Simulation summary

TiCrMn (Imma) / r2SCAN meta-GGA / Curie temperature: 585 K / mean-field ordering temperature: 791 K
Ti5WMn6 (Cmmm) / r2SCAN meta-GGA / Curie temperature: 542 K / mean-field ordering temperature: 638 K / Curie–Weiss temperature: 638 K / magnon band width: 344 meV